[BLYP] Al4BSb5 in #44: cell volume V (20 atoms) = 591.0 Å³, volume per atom = 29.55 Å³
[SevenNet-0 (machine-learned potential)] scheelite-type CaMoO4 in I41/a: unit cell volume (Z = 4) = 325.3 Å³
[HSE06] ZnWN2 (zinc tungsten nitride) in #194: cell volume V (8 atoms) = 91.04 Å³, volume per atom = 11.38 Å³
[PET-OMAD-S (machine-learned potential)] MgZnSe2 (magnesium zinc selenide) in #31 (remark: doubtful: it relaxed to a cell whose proportions differ from the given one's by over 8%): unit cell volume = 175.7 Å³, number of formula units Z = 2
[PET-OMAD-S (machine-learned potential)] Hf5NbIn2 intermetallic in #139: unit cell volume = 337.2 Å³, number of formula units Z = 2
[PBE+D3(BJ)] GaS in P63mc: conventional cell volume = 347.9 Å³, number of atoms in the cell = 16
[r2SCAN+D4] ClH4P in #129: cell volume = 137.3 Å³, number of formula units Z = 2
[HSE06] NbPtGe (niobium platinum germanide) in #62: cell volume (Z = 4) = 190.4 Å³